DFT results

ScZrAl (space group P4/nmm, No. 129); r²SCAN; interband ε_2 at 0.5 eV 75; interband ε_2 at 0.75 eV 49; interband ε_2 at 1 eV 38; interband ε_2 at 1.25 eV 31; interband ε_2 at 1.5 eV 24; interband ε_2 at 2 eV 19
La3Ni4Si2 (space group C2/m, No. 12); r²SCAN; interband ε_2 at 3 eV 12; interband ε_2 at 5 eV 7.3
Bi3Te4 (space group R-3m); r²SCAN+rVV10; interband ε_2 at 3 eV 12; interband ε_2 at 5 eV 2.2
DyRuSi (space group Pnma, No. 62); r²SCAN; interband ε_2 at 3 eV 15; interband ε_2 at 5 eV 9.1
Mg3Ni2Ge3 (space group Cmcm); r²SCAN; interband ε_2 at 0.5 eV 64; interband ε_2 at 0.75 eV 50; interband ε_2 at 1 eV 34; interband ε_2 at 1.25 eV 22; interband ε_2 at 1.5 eV 20; interband ε_2 at 2 eV 17
SmCuAl (space group P-62m, No. 189); r²SCAN; interband ε_2 at 0.5 eV 51; interband ε_2 at 0.75 eV 39; interband ε_2 at 1 eV 36; interband ε_2 at 1.25 eV 28; interband ε_2 at 1.5 eV 28; interband ε_2 at 2 eV 21
Ti2Ir9Zn (space group P4/mmm, No. 123); r²SCAN; interband ε_2 at 3 eV 29; interband ε_2 at 5 eV 8.1
FeNiGaAl (space group F-43m); r²SCAN; interband ε_2 at 0.5 eV 27; interband ε_2 at 0.75 eV 29; interband ε_2 at 1 eV 25; interband ε_2 at 1.25 eV 28; interband ε_2 at 1.5 eV 31; interband ε_2 at 2 eV 21
LaIn2 (space group P6/mmm); r²SCAN; interband ε_2 at 0.5 eV 28; interband ε_2 at 0.75 eV 31; interband ε_2 at 1 eV 28; interband ε_2 at 1.25 eV 31; interband ε_2 at 1.5 eV 33; interband ε_2 at 2 eV 19
La2AuGa7 (space group P4mm, No. 99); r²SCAN; interband ε_2 at 0.5 eV 84; interband ε_2 at 0.75 eV 60; interband ε_2 at 1 eV 49; interband ε_2 at 1.25 eV 36; interband ε_2 at 1.5 eV 33; interband ε_2 at 2 eV 26
Cu5Au2Ge (space group I4/mmm, No. 139); r²SCAN; interband ε_2 at 3 eV 9.2; interband ε_2 at 5 eV 5.9
ZnGe2P (space group Pmm2, No. 25); r²SCAN; interband ε_2 at 0.5 eV 8.5; interband ε_2 at 0.75 eV 5.6; interband ε_2 at 1 eV 5.9; interband ε_2 at 1.25 eV 5.3; interband ε_2 at 1.5 eV 3.6; interband ε_2 at 2 eV 6.6
Fr3Cu2Br7 (space group I4/mmm, No. 139); r²SCAN+rVV10; interband ε_2 at 0.5 eV 9.2; interband ε_2 at 0.75 eV 7.0; interband ε_2 at 1 eV 6.8; interband ε_2 at 1.25 eV 2.8; interband ε_2 at 1.5 eV 1.8; interband ε_2 at 2 eV 0.80
Ni2CoGe (space group P4/mmm); r²SCAN; interband ε_2 at 0.5 eV 34; interband ε_2 at 0.75 eV 45; interband ε_2 at 1 eV 48; interband ε_2 at 1.25 eV 52; interband ε_2 at 1.5 eV 45; interband ε_2 at 2 eV 30
Zr7PS12 (space group R-3); r²SCAN; interband ε_2 at 3 eV 9.5; interband ε_2 at 5 eV 5.5
Ga2Al2Sn (space group P4/mbm, No. 127); r²SCAN; interband ε_2 at 3 eV 6.5; interband ε_2 at 5 eV 1.3